rock-salt magnesium oxide, +1.5% shear deformation between [001] and [110] / PBE+D3(BJ) / hole mass (harmonic mean over directions): 0.914 m_e / energy relative to the unstrained cell: 0.952 meV/atom / shear stress: 2.175 GPa
BaZn2V2O8 (P-3) / r²SCAN / static dielectric constant: 8.4